We ran HSE06 on the (010) surface of CuZnGaSe3 (Cm) (4.0 Å film) and found that its average nearest-neighbor distance is 2.354 Å, its film thickness measured between the outermost atomic centers is 2.648 Å and its shortest interatomic distance is 2.331 Å.